formula	space group	method	net magnetic moment [μB/formula unit]
Au$_{3}$Cs$_{3}$P$_{2}$	R$\bar{3}$m, No. 166	r2SCAN+rVV10	0.00
PaIn$_{3}$Y$_{3}$Se$_{8}$	R$\bar{3}$m, No. 166	r2SCAN+rVV10	0.00